Computed values

HSE06 run on V2AlC MAX phase in P63/mmc, Se substituting for C, 1 in 8 finished: average DOS within approximately ±0.4 eV of the Fermi level = 0.469 states/eV per atom
r2SCAN+rVV10 run on HfNi₆Si₄ in P6̄m2, #187, neutral Si vacancy (V_Si) (9-fold site), 33-atom host supercell (remark: doubtful: the average over energy may be far from the value at the Fermi level itself, and can even change the other way) finished: average DOS within approximately ±0.4 eV of the Fermi level = 0.488 states/eV per atom
r2SCAN run on Ti8C4NO3 in R-3m, neutral Ti vacancy (next to 3 C, 1 N and 2 O), 32-atom cell finished: average DOS within approximately ±0.4 eV of the Fermi level = 0.333 states/eV per atom
r2SCAN run on Ag₂Cu₃Al₈ in Cmmm, #65 finished: average DOS within approximately ±0.4 eV of the Fermi level = 0.228 states/eV per atom
r2SCAN run on SrAu2AgZn2 in P-3m1, neutral Au-on-Ag antisite, 36-atom cell (remark: doubtful) finished: average DOS within approximately ±0.4 eV of the Fermi level = 0.386 states/eV per atom
optPBE-vdW run on ZnIn₂ in Fm3̄m, #225, substitutional Sn impurity at the In site (Sn_In), 1 of 16 replaced (remark: doubtful) finished: average DOS within approximately ±0.4 eV of the Fermi level = 0.330 states/eV per atom
PBEsol run on Sc₃RhGa₃Si₂ in P31m, #157, substitutional La impurity at the Sc site (La_Sc), 1 of 9 replaced finished: average DOS within approximately ±0.4 eV of the Fermi level = 0.348 states/eV per atom
rVV10 run on C₂₀H₂₀AsF₆O₄S₁₂ in P1̄, #2 finished: average DOS within approximately ±0.4 eV of the Fermi level = 0.072 states/eV per atom